## Au3In2Sb2 (P-1)
SevenNet-l3i5 (machine-learned potential) results
unit cell volume: 173.7 Å³
number of atoms in the cell: 7

## MoSe2 (Pnnm)
MS0 results
unit cell volume (6 atoms): 113.8 Å³

## simple cubic Bi
PBE results
unit cell volume (1 atom): 35.17 Å³

## anatase HfO2 (I41/amd)
PET-OMAD-S (machine-learned potential) results
unit cell volume: 165.5 Å³
number of formula units Z: 4

## Sr3In11 (Immm)
r²SCAN results
unit cell volume (28 atoms): 797.2 Å³

## AgInOS (P3m1)
MACE-MPA-0 (machine-learned potential) results
unit cell volume: 81.54 Å³
number of formula units Z: 1
volume per atom: 20.38 Å³

## CoBC (P-6m2)
PBE results
unit cell volume: 23.25 Å³
number of atoms in the cell: 3

## La2Pd2Sn (Immm)
BEEF-vdW results
unit cell volume: 252.5 Å³
number of formula units Z: 2

## Co4Pd3Fe2 (C2/m)
PET-OMat-S (machine-learned potential) results
unit cell volume: 229.4 Å³
number of atoms in the cell: 18

## Sr2AgO2I (R-3m)
r²SCAN results
unit cell volume (hexagonal axes, 18 atoms): 449.2 Å³
volume per atom: 24.96 Å³

## CaRuCuSi2 (I-4m2)
r²SCAN+SOC results
unit cell volume: 163.2 Å³
number of atoms in the cell: 10
volume per atom: 16.32 Å³

## MgIn3ON3 (Pmc21)
r²SCAN+rVV10 results
unit cell volume: 234.4 Å³
number of formula units Z: 2